First-principles data

Sc4Ir2Au (space group R-3m) | r2SCAN | energy above hull: 21 meV/atom | cohesive energy: 5.75 eV/atom | states at Fermi level: 0.45 per eV per atom | unenhanced Sommerfeld coefficient: 7.42 mJ/(mol K²) | density: 9.39 g/cm³ | formation energy with spin-orbit coupling: -0.931 eV/atom
FeMn intermetallic (space group Pmma) | PBEsol+DMFT | electronic heat capacity coefficient γ: 8.484 mJ/(mol K²)
In5Se (space group C2/m) | r2SCAN | cohesive energy: 2.59 eV/atom | states at Fermi level: 0.35 per eV per atom | unenhanced Sommerfeld coefficient: 4.92 mJ/(mol K²) | density: 6.54 g/cm³
magnesium rhodium germanide (MgRh4Ge6) (space group I-42m) | r2SCAN | energy above hull: 14 meV/atom | cohesive energy: 4.71 eV/atom | states at Fermi level: 0.14 per eV per atom | unenhanced Sommerfeld coefficient: 3.6 mJ/(mol K²) | density: 7.72 g/cm³